DFT results

Q: What does DFT (LDA) give for SrMn2SbBi [P3m1]?
A: The unit cell volume (5 atoms) is 126.1 Å³.

Q: What does DFT-HSE06 give for Ag5Cu [Pmmm]?
A: The unit cell volume (6 atoms) is 101.1 Å³ and the volume per atom is 16.85 Å³.

Q: What does r2SCAN+SOC give for Mg4LaAl3 [P4/mmm]?
A: The conventional cell volume (8 atoms) is 192.9 Å³.

Task: estimate the DFT-r2SCAN result for ZnMoO4 [C222_1].
Answer: cell volume V (24 atoms) 608.2 Å³ and volume per atom 25.34 Å³

Task: estimate the r2SCAN+D3(BJ) result for K2AgAuSe2 [C2/m].
Answer: unit cell volume 337.4 Å³ and number of formula units Z 2

Q: What does PET-MAD-S 1.6 (machine-learned potential) give for InGa2Al2As5 [Cm]?
A: The conventional cell volume is 389.4 Å³ and the number of atoms in the cell is 20.

Task: estimate the DFT-r2SCAN result for Pb2BeSi2O7 [P4_2/mnm].
Answer: unit cell volume 624.5 Å³ and number of formula units Z 4

Q: What does optB88-vdW give for perovskite KMgF3 [Pm-3m]?
A: The conventional cell volume is 63.85 Å³ and the number of atoms in the cell is 5.

Q: What does DFT-r2SCAN give for Fe2CoIr [P4/mmm]?
A: The unit cell volume (4 atoms) is 50.16 Å³.

Q: What does EAM (force field) give for FePd4 [I4/m]?
A: The unit cell volume is 141.4 Å³, the number of formula units Z is 2 and the volume per atom is 14.14 Å³.

Q: What does DFT-r2SCAN give for Ta2V2Cr7WMo4 [I-42m]?
A: The volume of the conventional unit cell is 441.8 Å³ and the number of formula units Z is 2.

Q: What does rev-vdW-DF2 give for SnPt4S3Se7 [P3m1]?
A: The volume of the conventional unit cell is 313.2 Å³ and the number of atoms in the cell is 15.

Task: estimate the mBEEF result for GeSiC2 [P-4m2].
Answer: cell volume V 43.89 Å³ and number of atoms in the cell 4

Task: estimate the BEEF-vdW result for NiPtAg2O4 [P2/m].
Answer: volume of the conventional unit cell (Z = 1) 108.8 Å³

Q: What does PET-OMAD-S (machine-learned potential) give for Sn5Ge7Si4 [P3m1]?
A: The unit-cell volume is 406.9 Å³ and the number of atoms in the cell is 16.

Task: estimate the DFT-r2SCAN result for Fe4Co8GaSi3 [R-3m].
Answer: unit cell volume (hexagonal axes, 48 atoms) 531.4 Å³

Task: estimate the DFT-r2SCAN result for PoTe [Fm-3m].
Answer: volume of the conventional unit cell (Z = 4) 278.1 Å³

Task: estimate the DFT-PBEsol result for KAuC2 [P4/mmm].
Answer: volume of the conventional unit cell 92.52 Å³, number of formula units Z 1 and volume per atom 23.13 Å³

Q: What does r2SCAN+D4 give for GeS [Pnma]?
A: The unit-cell volume is 511.9 Å³ and the number of atoms in the cell is 24.

Q: What does DFT-r2SCAN give for Ba4Fe3CrO8 [P-4]?
A: The volume of the conventional unit cell is 246.2 Å³, the number of atoms in the cell is 16 and the volume per atom is 15.39 Å³.

Task: estimate the DFT-PBEsol result for CaZrN2 [P4/nmm].
Answer: cell volume 126.2 Å³ and number of atoms in the cell 8

Task: estimate the AM05 result for Ir3Ga2Al [P4/mmm].
Answer: unit-cell volume (Z = 1) 81.47 Å³ and volume per atom 13.58 Å³

Q: What does DFT-HSE06 give for LiScF4 [I4_1/a]?
A: The unit cell volume is 250.8 Å³ and the number of atoms in the cell is 24.

Q: What does r2SCAN+rVV10 give for Li5NS [I4_1md]?
A: The volume of the conventional unit cell is 296.8 Å³ and the number of atoms in the cell is 28.